Calculations on Ca2Zn2Ge in C2/m with DFT-r2SCAN yield a permittivity at 633 nm (ε1) of 1.8 and a permittivity at 633 nm (ε2) of 16.
With DFT-r2SCAN, we obtain for Rb2AgCl2F2 in I4/mmm a permittivity at 633 nm (ε1) of 2.7 and a permittivity at 633 nm (ε2) of 1.0.
Calculations on YIrPO in P4/nmm with DFT-r2SCAN yield a permittivity at 633 nm (ε1) of 7.4 and a permittivity at 633 nm (ε2) of 6.4.
With DFT-r2SCAN, we obtain for Nb2WZn in P4/mmm a permittivity at 633 nm (ε1) of 2.5 and a permittivity at 633 nm (ε2) of 32.